Simulation summary

When HfTiMoO6 (space group No. 102) is calculated with r²SCAN+U, the principal EFG component V_zz at the Hf site is 16.1 ×10²¹ V/m², the η of the EFG at Hf is 0.05, the Hf NQCC (absolute value) is 1312 MHz, the highest ν_NQR(Hf) is 281 MHz, the principal EFG component V_zz at the Ti site is 2.49 ×10²¹ V/m² and the η of the EFG at Ti is 0.36.

When pyrite FeS2 (space group No. 205) is calculated with r²SCAN+SOC (remark: The undoped crystal's own electrons and holes change the coefficient by 10 μV/K or more up to 10¹⁸ per cm³ at 600 K and up to 10²⁰ at 900 K, and the second set's often at heavier doping and lower temperature too. Those values, of which some even have their sign reversed, hang on the gap, and on giving electrons and holes the same relaxation time. r2SCAN usually makes a gap too narrow; The holes are so heavy that they may hop rather than move in bands, which the calculation assumes), the thermoelectric power of the undoped crystal at 600 K is -637 uV/K and the thermoelectric power of the undoped crystal at 900 K is -415 uV/K.

When NiTiVS4 (space group No. 74) is calculated with DFT (r2SCAN), the number of 3d electrons per nickel atom in filled states is 8.7, the DOS-weighted average of E − E_F over occupied Ni 3d states is -2.06 eV, the number of 3d electrons per titanium atom in filled states is 2.6, the DOS-weighted average of E − E_F over occupied Ti 3d states is -3.23 eV, the number of 3d electrons per vanadium atom in filled states is 3.7 and the DOS-weighted average of E − E_F over occupied V 3d states is -2.23 eV.

When Tl4SBrF (space group No. 11) is calculated with r²SCAN+rVV10, the principal EFG component V_zz at the S site is 1.31 ×10²¹ V/m², the η of the EFG at S is 0.92, the S NQCC (absolute value) is 2.19 MHz, the highest ν_NQR(S) is 1.24 MHz, the principal EFG component V_zz at the Br site is -3.57 ×10²¹ V/m² and the η of the EFG at Br is 0.00.

When GeMoO5 (space group No. 2) is calculated with r²SCAN+rVV10, the D_calc is 5.50 g/cm^3, the E_compound − E_competing phases is 38 meV atom⁻¹ and the atomization energy per atom is 5.45 eV per atom.

We ran DFT (r2SCAN) on AuAsOS (space group No. 4) and found that its mean atomic volume is 23.0 A^3/atom.

We ran hybrid DFT (HSE06) on a neutral antimony antisite on the bismuth site (SbBi) in BaZnBiSb (space group No. 12) (32-atom simulation cell, with respect to the elemental phases) (remark: doubtful: it includes the strain energy of another functional's geometry) and found that its ΔE_f is -0.10 eV.

We ran DFT (r2SCAN) on BaEuAl4O8 (space group P-31m) and found that its Eu magnetic moment is 6.78 μ_B.

When Ba2Pt6GaB (space group No. 166) is calculated with DFT (r2SCAN), the lightness (L*) is 77, the color coordinate a* is 1, the b* value is 2 and the colour coordinate C* (CIELAB) is 3.

We ran r²SCAN+U on Cu2InIrO6 (space group C2/c) and found that its absolute local spin moment on Cu including SOC is 0.46 μ_B.

We ran DFT (r2SCAN) on YScAgGa (space group No. 216) and found that its interband contribution to ε_2 at 0.5 eV is 44, its interband contribution to ε_2 at 0.75 eV is 42, its interband contribution to ε_2 at 1 eV is 21, its interband contribution to ε_2 at 1.25 eV is 17, its interband contribution to ε_2 at 1.5 eV is 23 and its interband contribution to ε_2 at 2 eV is 14.

When TaPt6Al (space group No. 123) is calculated with EAM (force field), the minimum optical phonon frequency ω_min at the Γ point (imaginary modes negative) is 65.05 cm-1.

We ran r²SCAN+rVV10 on the orthorhombic SrCaSi(001)/rhombohedral GaF3(0001) interface and found that its ideal work of separation is 2.83 J m⁻², its shortest interfacial contact distance is 2.27 Å and its potential step due to the interface dipole is -3.70 eV.

We ran r²SCAN shifted to the HSE06 gap on Ag2Cu2TiS4 (space group I-42m) and found that its long-wavelength index of refraction is 2.64, its optical dielectric constant is 6.99, its real refractive index (589 nm) is 2.93, its optical birefringence (λ → ∞) is 0.072, its 589 nm birefringence is 0.106 and its direct-transition absorption onset at α = 1 × 10⁴ cm⁻¹ is 2.78 eV.

When InGaSTe2 (space group No. 9) is calculated with DFT (PBEsol), the bulk modulus B is 22 GPa.

When N on Se's site in SiSeS (space group Cmmm) is calculated with r²SCAN+rVV10 with HSE06 band edges (remark: further charges may be stable), the acceptor ionization energy (-1/0) is 1.03 eV and the (-1/0) thermodynamic transition level below the conduction band edge is 2.01 eV.